Mg3ZnSe3Te (space group Pm); hybrid DFT (HSE06); volume of the conventional unit cell: 217.4 Å³; number of formula units Z: 1
ZrRhBi (space group No. 216); SCAN; volume of the conventional unit cell (Z = 4): 259.0 Å³; volume per atom: 21.58 Å³